Simulation summary

r²SCAN with spin–orbit coupling run on 2H-molybdenum(IV) selenide, holes (remark: The undoped crystal's own electrons and holes change the coefficient by 10 μV/K or more up to 10¹⁸ per cm³ at 900 K, and the second set's often at heavier doping and lower temperature too. Those values hang on the gap, and on giving electrons and holes the same relaxation time. r2SCAN usually makes a gap too narrow. HSE06 gives these bands a gap of 1.46 eV) finished: peak relaxation-time-normalized power factor at 300 K with S at least 100 μV K⁻¹ in absolute value = 4.4 ×10¹⁰ W/(m K² s), peak relaxation-time-normalized power factor at 600 K with S at least 100 μV K⁻¹ in absolute value = 15 ×10¹⁰ W/(m K² s)
r²SCAN with spin–orbit coupling run on tetragonal ZnCdTe₂ (space group P4̄m2), holes finished: peak τ-scaled power factor σS²/τ at 300 K = 5.5 ×10¹⁰ W/(m K² s), peak τ-scaled power factor σS²/τ at 600 K = 16 ×10¹⁰ W/(m K² s), peak τ-scaled power factor σS²/τ at 900 K = 31 ×10¹⁰ W/(m K² s)
HSE06 with spin–orbit coupling run on orthorhombic SrGeOSe₂ (space group P2₁2₁2₁), holes finished: peak τ-scaled power factor σS²/τ at 300 K = 3.4 ×10¹⁰ W/(m K² s), peak τ-scaled power factor σS²/τ at 600 K = 7.0 ×10¹⁰ W/(m K² s), peak τ-scaled power factor σS²/τ at 900 K = 11 ×10¹⁰ W/(m K² s)
r²SCAN with spin–orbit coupling run on CuAu-ordered CuAlSe2 (space group P-4m2), electrons finished: peak relaxation-time-normalized power factor at 300 K with S at least 100 μV K⁻¹ in absolute value = 1.9 ×10¹⁰ W/(m K² s), peak relaxation-time-normalized power factor at 600 K with S at least 100 μV K⁻¹ in absolute value = 5.4 ×10¹⁰ W/(m K² s)
r²SCAN with spin–orbit coupling run on tetragonal Al₅AgSe₈ (space group P4̄2m), holes finished: peak τ-scaled power factor σS²/τ at 300 K = 18 ×10¹⁰ W/(m K² s), peak τ-scaled power factor σS²/τ at 600 K = 35 ×10¹⁰ W/(m K² s), peak τ-scaled power factor σS²/τ at 900 K = 49 ×10¹⁰ W/(m K² s)
r²SCAN with spin–orbit coupling run on orthorhombic Zn(NH₃)CO₃ (space group Pna2₁), holes finished: peak τ-scaled power factor σS²/τ at 300 K = 9.8 ×10¹⁰ W/(m K² s), peak τ-scaled power factor σS²/τ at 600 K = 17 ×10¹⁰ W/(m K² s), peak τ-scaled power factor σS²/τ at 900 K = 18 ×10¹⁰ W/(m K² s)
HSE06 with spin–orbit coupling run on 1T-titanium disulphide (space group P3̄m1), holes finished: peak τ-scaled power factor σS²/τ at 300 K = 12 ×10¹⁰ W/(m K² s), peak τ-scaled power factor σS²/τ at 600 K = 38 ×10¹⁰ W/(m K² s), peak τ-scaled power factor σS²/τ at 900 K = 67 ×10¹⁰ W/(m K² s)
r²SCAN with spin–orbit coupling run on orthorhombic indium sesquiselenide (space group Imm2), electrons (remark: The undoped crystal's own electrons and holes change the coefficient by 10 μV/K or more up to 10¹⁸ per cm³ at 900 K, and the second set's often at heavier doping and lower temperature too. Those values hang on the gap, and on giving electrons and holes the same relaxation time. r2SCAN usually makes a gap too narrow. HSE06 gives these bands a gap of 1.14 eV) finished: peak τ-scaled power factor σS²/τ at 300 K = 1.4 ×10¹⁰ W/(m K² s), peak τ-scaled power factor σS²/τ at 600 K = 3.9 ×10¹⁰ W/(m K² s), peak τ-scaled power factor σS²/τ at 900 K = 7.1 ×10¹⁰ W/(m K² s)
r²SCAN with spin–orbit coupling run on Sr4Bi6O19 (space group I23), holes (remark: The undoped crystal's own electrons and holes change the coefficient by 10 μV/K or more up to 10¹⁹ per cm³ at 600 K and up to 10²⁰ at 900 K, and the second set's often at heavier doping and lower temperature too. Those values, of which some even have their sign reversed, hang on the gap, and on giving electrons and holes the same relaxation time. r2SCAN usually makes a gap too narrow. HSE06 gives these bands a gap of 1.57 eV; The holes are so heavy that they may hop rather than move in bands, which the calculation assumes) finished: peak τ-scaled power factor σS²/τ at 300 K = 2.9 ×10¹⁰ W/(m K² s), peak τ-scaled power factor σS²/τ at 600 K = 1.5 ×10¹⁰ W/(m K² s), peak τ-scaled power factor σS²/τ at 900 K = 0.99 ×10¹⁰ W/(m K² s)
HSE06 with spin–orbit coupling run on Zr2TiO6 (space group P42/mnm), electrons finished: peak τ-scaled power factor σS²/τ at 300 K = 29 ×10¹⁰ W/(m K² s), peak τ-scaled power factor σS²/τ at 600 K = 44 ×10¹⁰ W/(m K² s), peak τ-scaled power factor σS²/τ at 900 K = 44 ×10¹⁰ W/(m K² s)
HSE06 with spin–orbit coupling run on Cu3PS4 (space group I-42m), electrons finished: peak τ-scaled power factor σS²/τ at 300 K = 6.8 ×10¹⁰ W/(m K² s), peak τ-scaled power factor σS²/τ at 600 K = 24 ×10¹⁰ W/(m K² s), peak τ-scaled power factor σS²/τ at 900 K = 47 ×10¹⁰ W/(m K² s)
r²SCAN with spin–orbit coupling run on tetragonal Hf₃GeO₈ (space group I4̄2m), electrons finished: peak τ-scaled power factor σS²/τ at 300 K = 24 ×10¹⁰ W/(m K² s), peak τ-scaled power factor σS²/τ at 600 K = 46 ×10¹⁰ W/(m K² s), peak τ-scaled power factor σS²/τ at 900 K = 51 ×10¹⁰ W/(m K² s)
r²SCAN with spin–orbit coupling run on orthorhombic Ru₃Y₂Ge₅ (space group Ibam), electrons (remark: The undoped crystal's own electrons and holes change the coefficient by 10 μV/K or more up to 10²¹ per cm³ at 300 K, up to 10²¹ at 600 K and up to 10²¹ at 900 K, and the second set's often at heavier doping and lower temperature too. Those values, of which some even have their sign reversed, hang on the overlap, and on giving electrons and holes the same relaxation time. HSE06 gives these bands no gap) finished: peak τ-scaled power factor σS²/τ at 300 K = 3.8 ×10¹⁰ W/(m K² s), peak τ-scaled power factor σS²/τ at 600 K = 1.4 ×10¹⁰ W/(m K² s), peak τ-scaled power factor σS²/τ at 900 K = 0.12 ×10¹⁰ W/(m K² s)
HSE06 with spin–orbit coupling run on LiLa4AuO8 (space group Cmmm), holes (remark: The holes are so heavy that they may hop rather than move in bands, which the calculation assumes) finished: peak τ-scaled power factor σS²/τ at 300 K = 12 ×10¹⁰ W/(m K² s), peak τ-scaled power factor σS²/τ at 600 K = 22 ×10¹⁰ W/(m K² s), peak τ-scaled power factor σS²/τ at 900 K = 25 ×10¹⁰ W/(m K² s)
r²SCAN with spin–orbit coupling run on monoclinic zirconium(IV) molybdate (space group C2/m), holes finished: peak τ-scaled power factor σS²/τ at 300 K = 12 ×10¹⁰ W/(m K² s), peak τ-scaled power factor σS²/τ at 600 K = 23 ×10¹⁰ W/(m K² s), peak τ-scaled power factor σS²/τ at 900 K = 28 ×10¹⁰ W/(m K² s)
HSE06 with spin–orbit coupling run on orthorhombic PtPdS₂ (space group Pmmm), electrons finished: peak τ-scaled power factor σS²/τ at 300 K = 8.1 ×10¹⁰ W/(m K² s), peak τ-scaled power factor σS²/τ at 600 K = 25 ×10¹⁰ W/(m K² s), peak τ-scaled power factor σS²/τ at 900 K = 46 ×10¹⁰ W/(m K² s)
HSE06 with spin–orbit coupling run on AsPO5 (space group C2/c), electrons finished: peak τ-scaled power factor σS²/τ at 300 K = 3.6 ×10¹⁰ W/(m K² s), peak τ-scaled power factor σS²/τ at 600 K = 9.7 ×10¹⁰ W/(m K² s), peak τ-scaled power factor σS²/τ at 900 K = 18 ×10¹⁰ W/(m K² s)
HSE06 with spin–orbit coupling run on rhombohedral GaSc₃O₆ (space group R3̄), holes finished: peak τ-scaled power factor σS²/τ at 300 K = 17 ×10¹⁰ W/(m K² s), peak τ-scaled power factor σS²/τ at 600 K = 26 ×10¹⁰ W/(m K² s), peak τ-scaled power factor σS²/τ at 900 K = 29 ×10¹⁰ W/(m K² s)
HSE06 with spin–orbit coupling run on rhombohedral TiIn₃Y₃S₈ (space group R3̄m), holes finished: peak τ-scaled power factor σS²/τ at 300 K = 2.7 ×10¹⁰ W/(m K² s), peak τ-scaled power factor σS²/τ at 600 K = 7.5 ×10¹⁰ W/(m K² s), peak τ-scaled power factor σS²/τ at 900 K = 14 ×10¹⁰ W/(m K² s)
r²SCAN with spin–orbit coupling run on LaS2 (space group Pnma), holes (remark: The undoped crystal's own electrons and holes change the coefficient by 10 μV/K or more up to 10¹⁸ per cm³ at 900 K, and the second set's often at heavier doping and lower temperature too. Those values hang on the gap, and on giving electrons and holes the same relaxation time. r2SCAN usually makes a gap too narrow. HSE06 gives these bands a gap of 1.30 eV) finished: peak τ-scaled power factor σS²/τ at 300 K = 14 ×10¹⁰ W/(m K² s), peak τ-scaled power factor σS²/τ at 600 K = 30 ×10¹⁰ W/(m K² s), peak τ-scaled power factor σS²/τ at 900 K = 41 ×10¹⁰ W/(m K² s)
HSE06 with spin–orbit coupling run on orthorhombic caesium tribromide (space group Pnma), electrons (remark: The electrons are so heavy that they may hop rather than move in bands, which the calculation assumes) finished: peak τ-scaled power factor σS²/τ at 300 K = 6.2 ×10¹⁰ W/(m K² s), peak τ-scaled power factor σS²/τ at 600 K = 5.3 ×10¹⁰ W/(m K² s), peak τ-scaled power factor σS²/τ at 900 K = 4.1 ×10¹⁰ W/(m K² s)
HSE06 with spin–orbit coupling run on tetragonal Cd₃HgTe₄ (space group I4̄2m), electrons finished: peak τ-scaled power factor σS²/τ at 300 K = 1.0 ×10¹⁰ W/(m K² s), peak τ-scaled power factor σS²/τ at 600 K = 2.9 ×10¹⁰ W/(m K² s), peak τ-scaled power factor σS²/τ at 900 K = 5.2 ×10¹⁰ W/(m K² s)
HSE06 with spin–orbit coupling run on orthorhombic CuYBaTe₃ (space group Cmcm), holes finished: peak relaxation-time-normalized power factor at 300 K with S at least 100 μV K⁻¹ in absolute value = 3.2 ×10¹⁰ W/(m K² s)
r²SCAN with spin–orbit coupling run on orthorhombic C₄H₆ClLiN₂ (space group Pca2₁), holes finished: peak τ-scaled power factor σS²/τ at 300 K = 13 ×10¹⁰ W/(m K² s), peak τ-scaled power factor σS²/τ at 600 K = 16 ×10¹⁰ W/(m K² s), peak τ-scaled power factor σS²/τ at 900 K = 15 ×10¹⁰ W/(m K² s)
HSE06 with spin–orbit coupling run on monoclinic MgSrBaSi₂O₇ (space group P2₁), holes (remark: The holes are so heavy that they may hop rather than move in bands, which the calculation assumes) finished: peak τ-scaled power factor σS²/τ at 300 K = 12 ×10¹⁰ W/(m K² s), peak τ-scaled power factor σS²/τ at 600 K = 15 ×10¹⁰ W/(m K² s), peak τ-scaled power factor σS²/τ at 900 K = 15 ×10¹⁰ W/(m K² s)
HSE06 with spin–orbit coupling run on tetragonal BiSrS₂F (space group P4/nmm), electrons finished: peak τ-scaled power factor σS²/τ at 300 K = 15 ×10¹⁰ W/(m K² s), peak τ-scaled power factor σS²/τ at 600 K = 28 ×10¹⁰ W/(m K² s), peak τ-scaled power factor σS²/τ at 900 K = 41 ×10¹⁰ W/(m K² s)
r²SCAN with spin–orbit coupling run on AgAl3As2Te2 (space group P-4m2), holes (remark: The undoped crystal's own electrons and holes change the coefficient by 10 μV/K or more up to 10¹⁸ per cm³ at 900 K, and the second set's often at heavier doping and lower temperature too. Those values hang on the gap, and on giving electrons and holes the same relaxation time. r2SCAN usually makes a gap too narrow. HSE06 gives these bands a gap of 1.46 eV) finished: peak τ-scaled power factor σS²/τ at 300 K = 34 ×10¹⁰ W/(m K² s), peak τ-scaled power factor σS²/τ at 600 K = 54 ×10¹⁰ W/(m K² s), peak τ-scaled power factor σS²/τ at 900 K = 64 ×10¹⁰ W/(m K² s)
r²SCAN with spin–orbit coupling run on triclinic Ta₂InBiO₈ (space group P1̄), holes (remark: The holes are so heavy that they may hop rather than move in bands, which the calculation assumes) finished: peak τ-scaled power factor σS²/τ at 300 K = 9.0 ×10¹⁰ W/(m K² s), peak τ-scaled power factor σS²/τ at 600 K = 10 ×10¹⁰ W/(m K² s), peak τ-scaled power factor σS²/τ at 900 K = 10 ×10¹⁰ W/(m K² s)
HSE06 with spin–orbit coupling run on orthorhombic Al₅O₃N₃ (space group Pmm2), electrons finished: peak relaxation-time-normalized power factor at 300 K with S at least 100 μV K⁻¹ in absolute value = 3.7 ×10¹⁰ W/(m K² s), peak relaxation-time-normalized power factor at 600 K with S at least 100 μV K⁻¹ in absolute value = 16 ×10¹⁰ W/(m K² s), peak relaxation-time-normalized power factor at 900 K with S at least 100 μV K⁻¹ in absolute value = 38 ×10¹⁰ W/(m K² s)
r²SCAN with spin–orbit coupling run on hexagonal SnNaP (space group P6₃mc), holes (remark: The undoped crystal's own electrons and holes change the coefficient by 10 μV/K or more up to 10¹⁹ per cm³ at 900 K, and the second set's often at heavier doping and lower temperature too. Those values hang on the gap, and on giving electrons and holes the same relaxation time. r2SCAN usually makes a gap too narrow. HSE06 gives these bands a gap of 1.04 eV) finished: peak τ-scaled power factor σS²/τ at 300 K = 17 ×10¹⁰ W/(m K² s), peak τ-scaled power factor σS²/τ at 600 K = 33 ×10¹⁰ W/(m K² s), peak τ-scaled power factor σS²/τ at 900 K = 50 ×10¹⁰ W/(m K² s)
r²SCAN with spin–orbit coupling run on monoclinic SnBiBS₄ (space group P2₁), holes finished: peak τ-scaled power factor σS²/τ at 300 K = 7.0 ×10¹⁰ W/(m K² s), peak τ-scaled power factor σS²/τ at 600 K = 14 ×10¹⁰ W/(m K² s), peak τ-scaled power factor σS²/τ at 900 K = 21 ×10¹⁰ W/(m K² s)
r²SCAN with spin–orbit coupling run on monoclinic Y₂BaSi₃O₁₀ (space group P2₁/m), electrons finished: peak τ-scaled power factor σS²/τ at 300 K = 2.8 ×10¹⁰ W/(m K² s), peak τ-scaled power factor σS²/τ at 600 K = 7.7 ×10¹⁰ W/(m K² s), peak τ-scaled power factor σS²/τ at 900 K = 12 ×10¹⁰ W/(m K² s)